monoclinic BiZnF₅ (bismuth zinc fluoride) (No. 14) was studied in r2SCAN shifted to the HSE06 gap with spin–orbit coupling, where its direct absorption edge (α = 1 μm⁻¹) equals 5.84 eV, its theoretical energy difference ΔE (absorption onset minus band gap) equals 0.33 eV, its direct absorption edge (α = 10 μm⁻¹) equals 6.00 eV, its α at 589 nm (direct transitions only) equals 0.00 per μm and its photovoltaic efficiency limit of a 0.5 μm film from direct optical transitions equals 0.0 %.